First-principles data

- NdNi₃Ga₂ (P-62m, No. 189): r2SCAN bulk modulus 122 GPa
- IrB₃ (P6₃/mmc, No. 194): r2SCAN bulk modulus 298 GPa
- Pd2Tl3 (P-3m1): HSE06 bulk modulus 71 GPa
- Sr₂Pd₄SnSi₃ (P-4m2, No. 115): r2SCAN bulk modulus 99 GPa
- Ir₇Sn₄B₃ (P6₃/m, No. 176): r2SCAN bulk modulus 215 GPa
- Rb₂Pd₃S₄ (Fddd, No. 70): r2SCAN bulk modulus 26 GPa
- Ca₃Ir₂C (C2/c, No. 15): r2SCAN bulk modulus 76 GPa
- Nb₁₂SnGe₃ (Fm-3, No. 202): LDA bulk modulus 192 GPa
- MgV₂O₂(PO₄)₂ (P1, No. 1): r2SCAN+U bulk modulus 109 GPa
- DyMgGa (P-62m, No. 189): r2SCAN bulk modulus 66 GPa
- ZnFeCrO₄ (Imma, No. 74): r2SCAN+U bulk modulus 191 GPa
- BaSrLa4Be2O10 (P21): r2SCAN bulk modulus 127 GPa